Computed values

Compound; Symmetry; Case; Functional; Remark; Result; experiment
Tb(HSeO3)(SeO3)·2H2O; P212121, No. 19; -; r2SCAN+rVV10; -; "electron effective mass along [010] 4.8 mₑ; me*[100] 5.9 mₑ; effective mass of electrons along the crystallographic c axis 6.4 mₑ"; -
K2NiF4-type Ca2SiO4; I4/mmm; La on Ca's site, in the growth that favours it most; r2SCAN with HSE06 band edges; further charges may be stable; formation energy with the Fermi level at midgap 0.13 eV; -
Cl6CsPbTl; P312, No. 149; -; PBEsol+D3(BJ); doubtful: it includes the strain energy of another functional's geometry; enthalpy of formation -1.26 eV/atom; -
AlAsGaP; R3m, No. 160; -; HSE; -; "optical permittivity ε_opt 8.66; refractive index (RI) 2.94; birefringence magnitude 0.012; below-gap reflectance 0.243; electronic polarizability 14.8 Å³ per formula unit"; -
AsBePSi; I212121, No. 24; -; r2SCAN + spin-orbit coupling; -; "intrinsic S at T = 600 K (DOS scattering model) -566 μV/K; intrinsic S at T = 900 K (DOS scattering model) -378 μV/K"; -
CaGe2LaNi4; P-6m2, No. 187; -; r²SCAN; -; calculated band gap Eg 0.00 eV; -
CoNbTa; Fmmm, No. 69; -; r²SCAN; -; volume per atom 15.3 Å3/atom; -
Fe6Co; R-3; -; MACE-MPA-0 (machine-learned potential); -; "c44 90.85 GPa; Poisson's ratio (Voigt–Reuss–Hill average) 0.296; vL (polycrystal) 6.620 km s⁻¹; aggregate shear-wave velocity VS 3.562 km s⁻¹; Debye temperature ΘD from the average sound velocity 519.7 K"; -
Bi2Se3 (bismuth selenide); Pnma, No. 62; -; HSE06+D3; -; "calculated smallest valence-to-conduction band separation at the same k-point 1.47 eV; bandgap calculated with spin–orbit coupling (SOC) 0.94 eV; theoretical density 8.19 g/cm³; formation energy with respect to competing phases -62 meV per atom"; "Bi2Se3 (R-3m): density 7500 kg/m³; Bi2Se3 (tetradymite, R-3m): band gap 0.27 eV (298 K)"
Ba2ZnHfS5; Cmc21; electrons; HSE06 + spin-orbit coupling; -; "Seebeck coefficient (1e+18 cm⁻³ doping, 300 K) -458 μV/K; Seebeck coefficient (1e+19 cm⁻³ doping, 300 K) -265 μV/K; Seebeck coefficient (1e+20 cm⁻³ doping, 300 K) -105 μV/K; Seebeck coefficient (1e+21 cm⁻³ doping, 300 K) -17 μV/K"; -
Au3Ag2Sn; R32; -; r²SCAN; -; "density of electronic states g(E) within roughly 0.2 eV on either side of the Fermi level 0.244 states/eV per atom; intraband plasma frequency ωp (isotropic average) 5.583 eV; ħω_p,ab 5.634 eV; c-axis unscreened plasma energy 5.480 eV; product of resistivity and electron mean free path, averaged over directions 15.08 10⁻¹⁶ Ω m²; in-plane ρ0 × λ (⊥ c) 14.12 10⁻¹⁶ Ω m²"; -
As4CrLa2Rh3; P-4m2, No. 115; -; r²SCAN; -; magnetic moment per atom 0.30 μ_B/atom; -
Na4O8Pt3Ti; C2/m, No. 12; F substitutional on O (F_O), Wyckoff 8j, (x, y, z) = (0.04, 0.26, 0.32), defect E_f minimized over growth conditions; r2SCAN with HSE06 band edges; -; formation energy with the Fermi level at midgap 1.51 eV; -
C12H4N2S2; P-1, No. 2; -; r2SCAN+rVV10; -; "S 3p orbital occupancy per atom 3.6; DOS-weighted average of E − E_VBM over occupied S 3p states -4.47 eV"; -
C8H5FeNO2S; P21/m, No. 11; -; r2SCAN+rVV10; -; magnetic moment per atom 0.00 μ_B/atom; -
sodium bromide (100) (Fm-3m)/barium orthostannate (001) (I4/mmm) heterointerface; -; -; r2SCAN+rVV10 with HSE06 band edges; -; "valence band offset ΔEv (positive if lower in the substrate) 0.0225 eV; conduction band offset ΔEc (positive if lower in the substrate) 0.938 eV"; -
C2TiW; R3m, No. 160; -; GGA-PBEsol; -; volume per atom 10.1 Å3/atom; -
As8Te9; R-3m; holes; r2SCAN + spin-orbit coupling; The undoped crystal's own electrons and holes change the coefficient by 10 μV/K or more up to 10¹⁹ per cm³ at 300 K, up to 10²⁰ at 600 K and up to 10²⁰ at 900 K, and the second set's often at heavier doping and lower temperature too. Those values, of which some even have their sign reversed, hang on the overlap, and on giving electrons and holes the same relaxation time. r2SCAN can close a real gap. HSE06 gives these bands no gap; "Seebeck coefficient (1e+18 cm⁻³ doping, 300 K) -20 μV/K; Seebeck coefficient (1e+19 cm⁻³ doping, 300 K) 19 μV/K; Seebeck coefficient (1e+20 cm⁻³ doping, 300 K) 81 μV/K; Seebeck coefficient (1e+21 cm⁻³ doping, 300 K) 40 μV/K"; -
alpha-magnesium pyrovanadate; P21/c, No. 14; Mg interstitial (Mg_i); r2SCAN with HSE06 band edges; further charges may be stable; "ε(2+/+) − Ev 2.69 eV; Ec − ε(2+/+) 2.09 eV; ε(+/0) − Ev 3.49 eV; Ec − ε(+/0) 1.30 eV"; -
Cd2F8MoNa; Cmmm, No. 65; -; r2SCAN+U; -; "main component Vzz of the EFG tensor at Mo 3.34 ×10²¹ V/m²; electric field gradient asymmetry η at the molybdenum nucleus 0.87; Mo NQCC (absolute value) 1.78 MHz; Mo NQR frequency ν_NQR (highest line) 0.481 MHz"; -
GeO6PbSe; P312, No. 149; -; GGA-PBEsol; -; "lowest optical phonon frequency at Γ (imaginary shown as negative) 83.83 1/cm; ε∞ (isotropic average) 4.803; static refractive index n(0) averaged over directions 2.192"; -
Ta4W3Pd; Pmmm; -; r²SCAN; -; "absorption cross section per unit volume of a small sphere in water from 400 to 700 nm 13 μm²/μm³; absorption cross section per unit volume of a small sphere in water from 700 to 1350 nm 3.6 μm²/μm³"; -
Cl2CuLi4N; Immm, No. 71; -; PET-MAD-S 1.6 (machine-learned potential); -; volume per atom 15.8 Å3/atom; -
AuMnZn2(100) surface; I-4m2, No. 119; thickness t = 6.0 Å; r²SCAN; -; magnetic moment per atom 1.10 μ_B/atom; -